Computed values

Task: estimate the HSE06 result for triclinic Fe10OF19 in P1.
Answer: largest sphere-integrated Fe moment magnitude 3.87 Bohr magnetons and largest sphere-integrated O moment magnitude 0.24 Bohr magnetons

Task: estimate the PBEsol result for tetragonal TiNbBi in P4/nmm.
Answer: density of electronic states g(E) within roughly 0.2 eV on either side of the Fermi level 0.569 states/eV per atom, GH 71.57 GPa, Young's modulus E in the Hill approximation 181.7 GPa, C11 211.3 GPa, C12 94.31 GPa and C13 84.44 GPa

Q: What does r2SCAN give for orthorhombic LaPdSn4 in Cmcm?
A: The resistivity–mean free path product along the worst axis is 41.6 ×10⁻¹⁶ Ω m².

Q: What does r²SCAN+rVV10 give for monoclinic NaSbSe2 in C2/c?
A: The average partial charge on sodium by Bader partitioning is 0.85 e, the average partial charge on antimony by Bader partitioning is 0.99 e and the average partial charge on selenium by Bader partitioning is -0.92 e.

Q: What does r2SCAN give for tetragonal ScHfTi2As2 in I4mm?
A: The occupation n_4s per As atom is 1.5, the mean energy of the filled arsenic 4s states measured from the Fermi level is -12.07 eV, the occupation n_4p per As atom is 3.9 and the mean energy of the filled arsenic 4p states measured from the Fermi level is -4.19 eV.

Q: What does r2SCAN give for Zr2TiCo6Sn3 in Immm (remark: without LO-TO splitting)?
A: The highest phonon wavenumber at q = 0 (without LO–TO splitting) is 249 cm^-1.

Q: What does r2SCAN give for the O 1s core level of Sn2O(CO3) in P212121 (reference: IrO2, in space group 136)?
A: The core-level binding energy referenced to the VBM is 530.16 eV, the core-level shift is 0.16 eV, the initial-state term of the binding energy shift ΔEB is -1.72 eV and the relaxation contribution to the binding energy shift is 1.88 eV.

Q: What does r2SCAN give for tetragonal CaNiRhSi2 in I-4m2 (remark: metallic, and in good metals electrons carry most of the heat)?
A: The bulk/shear modulus ratio is 1.88, the vl is 6.20 km s⁻¹, the shear wave velocity is 3.46 km s⁻¹, the average sound velocity is 3.85 km s⁻¹, the Debye temperature θD is 456 K and the lower limit of lattice thermal conductivity is 1.2 W/m·K.

Q: What does HSE12s+SOC give for a (010)-cut slab of TiMo3 (around 9 Å thick, {110} surface in the parent cubic setting)?
A: The calculated band gap is 0.00 eV.

Q: What does r2SCAN give for ZrAgAl in Imma?
A: The shortest Ag–Al bond length is 2.68 Å and the shortest Zr–Al bond length is 3.08 Å.

Task: estimate the PBEsol result for a neutral calcium-on-gallium antisite (Ca_Ga) in trigonal CaAu6Ga2 in P-31m (27-site supercell, all Δμ = 0 relative to the elemental phases).
Answer: energy of formation -0.57 eV

Q: What does r²SCAN, against HSE06's band edges give for fluorine in an interstitial position (F_i) in monoclinic SnGe2O6 in C2/c?
A: The donor level below the CBM is 3.60 eV, the acceptor level position above Ev is 1.58 eV and the ionization energy of the deepest defect level, measured from the nearer band edge is 1.58 eV.

Task: estimate the r²SCAN+rVV10 result for the cubic LaSe (100)/tetragonal Ba2ZrO4 (001) interface, lattice match 2.
Answer: minimum distance across the interface d_min 2.44 Å and interfacial dipole 1.83 eV

Q: What does r²SCAN+rVV10 give for trigonal SrAg2C2O6 in P-3 (remark: doubtful)?
A: The directional harmonic mean hole mass ⟨1/mh*⟩⁻¹ is 2.543 mₑ.

Q: What does r²SCAN+U give for orthorhombic La3Ti2O7 in Fmmm?
A: The electric field gradient Vzz at Ti is -5.02 ×10²¹ V/m², the electric field gradient asymmetry η at the titanium nucleus is 0.44, the abs(CQ) for Ti is 30.0 MHz and the position of the highest-frequency peak in the titanium NQR spectrum is 6.30 MHz.

Q: What does HSE06 give for orthorhombic Na2YReN4 in I2_12_12_1?
A: The calculated band gap is 2.54 eV.

Task: estimate the r²SCAN+rVV10 result for ZTO glass (Zn:Sn = 75:25) (remark: a learned potential made the glass).
Answer: Cahill-Pohl minimum thermal conductivity at 300 K 0.94 W/m·K, high-temperature limit of the Cahill-Pohl minimum thermal conductivity 1.1 W/m·K, compressional wave velocity 5.11 km s⁻¹ and shear-wave velocity VS 2.53 km s⁻¹

Task: estimate the r²SCAN+rVV10 result for triclinic C15H14BrCuN3O2 in P-1.
Answer: distance to the convex hull 206 meV atom⁻¹, cohesive energy (E_coh) 4.99 eV per atom and volumetric mass density 1.80 g/cc

Q: What does r2SCAN give for orthorhombic Y3AlO6 in Cmc2_1?
A: The electric field gradient Vzz at Al is -1.41 ×10²¹ V/m², the electric field gradient asymmetry η at the aluminum nucleus is 0.39, the abs(CQ) for Al is 4.98 MHz and the position of the highest-frequency peak in the aluminum NQR spectrum is 1.45 MHz.

Q: What does r²SCAN+rVV10 give for InGaAs2 in I-42d?
A: The volume per atom is 25.1 A^3/atom.

Q: What does r²SCAN+rVV10 shifted to the HSE06 gap give for monoclinic Ba5WN5 in C2/m?
A: The static refractive index n(0) is 3.10, the high-frequency dielectric constant ε∞ is 9.63, the optical constant n at 589 nm is 2.48, the zero-frequency electronic birefringence Δn(0) is 0.843, the Δn(589 nm) is 0.234 and the threshold energy for direct absorption of 1 per micrometer is 0.64 eV.

Task: estimate the r2SCAN result for AgInHfS4 in Imma.
Answer: C11 125 GPa, C12 42.2 GPa, C13 57.6 GPa, C22 111 GPa, C23 66.5 GPa and C33 91.6 GPa

Task: estimate the r2SCAN result for monoclinic La4IrIn2 in C2/m.
Answer: bandwidth of hyperbolic dispersion 0.00 eV and absorptive part ε2 of the interband dielectric function averaged from 800 to 2500 nm 36

Task: estimate the r2SCAN result for SrAg5 in P6/mmm (+3% biaxial strain in the (11-20) plane, other dimensions held) (remark: without LO-TO splitting).
Answer: highest phonon wavenumber at q = 0 (without LO–TO splitting) 164 cm^-1

Q: What does r²SCAN+rVV10 with HSE06 band edges give for indium-site chromium (Cr_In) in tetragonal AgInGeTe4 in I-4 (in the growth regime where the defect forms most readily)?
A: The charge-state +2 formation energy (EF at the VB maximum) is 1.43 eV, the charge-state +1 formation energy (EF at the VB maximum) is 1.02 eV, the charge-state 0 formation energy (EF at the VB maximum) is 1.20 eV, the charge-state -1 formation energy (EF at the VB maximum) is 1.90 eV and the charge-state -2 formation energy (EF at the VB maximum) is 3.16 eV.

Q: What does r2SCAN give for V on Si's site in amorphous Si3N4 (mean over sites, Fermi level at the valence band's top, against bcc V and Si) (remark: the same calculation in HSE06 failed its lab check in oxides; a learned potential made the glass)?
A: The defect formation enthalpy in charge state +1 is 0.62 eV, the defect formation enthalpy in charge state 0 is 1.19 eV, the defect formation enthalpy in charge state -1 is 2.93 eV and the defect formation enthalpy in charge state -2 is 5.58 eV.

Task: estimate the HSE06 result for rhombohedral Mg2Cd5Se7 in R3m.
Answer: volumetric mass density 4.887 g/cc, mean distance to the closest neighbouring atom 2.624 Å, length of lattice vector a 4.309 Å, cell parameter along the c axis 73.76 Å and average nearest-neighbor distance at the 4-coordinate Se site 2.638 Å

Q: What does r²SCAN+rVV10 give for Sn20.1Zn9.4W5.2O65.3 glass (remark: a learned potential made the glass)?
A: The Cahill-Pohl minimum thermal conductivity at 300 K is 0.89 W/m·K, the high-temperature limit of the Cahill-Pohl minimum thermal conductivity is 0.98 W/m·K, the compressional wave velocity is 4.69 km s⁻¹ and the shear-wave velocity VS is 2.47 km s⁻¹.

Task: estimate the r²SCAN+rVV10 result for orthorhombic Ca3AlAs3 in Cmce.
Answer: average partial charge on calcium by Bader partitioning 1.44 e, average partial charge on aluminum by Bader partitioning 1.97 e and average partial charge on arsenic by Bader partitioning -2.10 e

Task: estimate the HSE06 result for orthorhombic TiNi in Pmma (at the lattice parameters of TiPd) (remark: without LO-TO splitting).
Answer: highest phonon wavenumber at q = 0 (without LO–TO splitting) 189 cm^-1

Task: estimate the HSE06+SOC result for holes in Ge7Si9 in P1.
Answer: max. power factor/τ (Seebeck magnitude ≥ 100 μV/K, T = 300 K) 9.7 ×10¹⁰ W/(m K² s)

Task: estimate the HSE06+SOC result for free holes in trigonal IrSF in P3m1.
Answer: absolute Seebeck coefficient S(T = 900 K) at doping level N = 1e+18 cm⁻³ 680 μV/K, absolute Seebeck coefficient S(T = 900 K) at doping level N = 1e+19 cm⁻³ 482 μV/K, absolute Seebeck coefficient S(T = 900 K) at doping level N = 1e+20 cm⁻³ 288 μV/K and absolute Seebeck coefficient S(T = 900 K) at doping level N = 1e+21 cm⁻³ 124 μV/K